Computed values

compound  space group  functional  remark  bulk over shear modulus  longitudinal sound speed [km/s]  transverse sound speed [km/s]  mean sound speed [km/s]  Debye temperature [K]  minimum lattice thermal conductivity [W/(m K)]
C28H22Cl4N2Pt  P-1  r2SCAN+rVV10  -  2.33  3.15  1.64  1.84  241  0.69
Cd2SeS  I-42d  r2SCAN+rVV10  -  3.83  3.88  1.71  1.93  192  0.45
VW2Al  Ama2  r²SCAN  metallic, and in good metals electrons carry most of the heat  1.84  5.72  3.21  3.57  434  1.1
Ba2Mg3  Fdd2  r²SCAN  metallic, and in good metals electrons carry most of the heat  2.75  3.04  1.50  1.69  148  0.29
Ag3RuF7  Cm  r²SCAN  -  2.61  3.23  1.63  1.83  227  0.63
BaCu4Sn2  I4/mcm  r²SCAN  metallic, and in good metals electrons carry most of the heat  2.16  4.04  2.16  2.42  268  0.65
LaMgPt  P-62m  r²SCAN  metallic, and in good metals electrons carry most of the heat  3.01  3.60  1.73  1.94  202  0.48
LuRu2Si2  I4/mmm  r²SCAN  metallic, and in good metals electrons carry most of the heat  2.03  5.63  3.07  3.42  404  1.0
Mn3OF5  C2/m  r2SCAN+U  -  2.90  6.01  2.92  3.28  421  1.2
La4ZnTe3  Cmmm  r2SCAN+rVV10  metallic, and in good metals electrons carry most of the heat  2.07  3.81  2.06  2.30  214  0.43
Tl2Ni(CN)4  P21/c  r²SCAN  -  2.63  2.50  1.26  1.41  160  0.40
InGaS2  I4/mcm  r²SCAN  -  1.48  4.08  2.43  2.69  282  0.62
Sc3Pd4Al2  P-3m1  r²SCAN  metallic, and in good metals electrons carry most of the heat  3.16  4.96  2.34  2.63  307  0.82
Ba8CoTi3Si8O32  P4  r2SCAN+U  -  2.20  5.70  3.04  3.39  413  1.1
Zr3InS  Cmcm  r²SCAN  metallic, and in good metals electrons carry most of the heat  2.34  5.32  2.78  3.11  335  0.79
Sr2LaRuO6  P2_1/c  r²SCAN  -  2.56  5.94  3.01  3.37  410  1.1